Crystal & Symmetry & Case & Method & Remark & Result & expt. \\
\hline
MgFeMo2O8 & No. 3 & - & r2SCAN+U & - & density 5.03 g/cm³; energy above competing phases 6 meV/atom & - \\
GaAlS3 & Cc & - & DFT-r2SCAN & - & density 2.92 g/cm³; energy above competing phases 10 meV/atom; cohesive energy 4.08 eV/atom & - \\
Ca2Rh2SnSiN2 & No. 11 & - & DFT-r2SCAN & - & density 5.477 g/cm³; mean distance to the nearest neighbour 2.085 Å; lattice constant a 8.307 Å; lattice constant b 3.852 Å; lattice constant c 8.732 Å; β of the conventional cell 90.35 ° & - \\
melt-quenched amorphous 46.5HfO2·37.2SiO2·16.3Al2O3 & - & - & r2SCAN+rVV10 & a learned potential made the glass & density 5.525 g/cm³; Young's modulus 111.682 GPa; mean coordination of the cations 5.024; mean bond length 1.907 Å; formation energy -3.307 eV/atom & - \\
Zn2ZrTiTe6 & No. 6 & non-spin-polarized & r2SCAN+rVV10 & - & density 6.02 g/cm³; cohesive energy 3.66 eV/atom; states at Fermi level 0.167 per eV per atom & - \\
Laves phase CsBi2 & Fd-3m & - & r2SCAN+rVV10 & - & density 8.07 g/cm³; cohesive energy 2.38 eV/atom & - \\
double perovskite barium neodymium niobate & - & - & DFT-r2SCAN & - & density 6.36 g/cm³ & Ba2NdNbO6 (Fm-3m): density = 6.534 g/cm³ \\
Zn2Cd5Te7 & No. 44 & - & DFT-PBEsol & - & density 5.833 g/cm³; mean distance to the nearest neighbour 2.707 Å; lattice constant a 4.497 Å; lattice constant b 31.51 Å; lattice constant c 6.373 Å; mean distance from Zn to its 4 nearest neighbours 2.647 Å & - \\